Computed values

Task: estimate the mBEEF result for AsInKLi (R3m).
Answer: unit cell volume (hexagonal axes) 335.0 Å³ and number of formula units Z 3

Task: estimate the GFN1-xTB (tight binding) result for Al5AsP4 (I-4).
Answer: unit cell volume 428.6 Å³ and number of formula units Z 2

Q: What does r2SCAN give for SnTcO4 (I41md)?
A: The unit cell volume (24 atoms) is 278.9 Å³.

Q: What does r²SCAN+U+rVV10 give for Br2Mn (P-3m1)?
A: The unit cell volume is 80.61 Å³ and the number of formula units Z is 1.